Computed values

Within r²SCAN, FeCoGe2 [Cmmm, No. 65] is found to have a volume of the unit cell of 336.2 Å³ and a number of atoms in the cell of 24.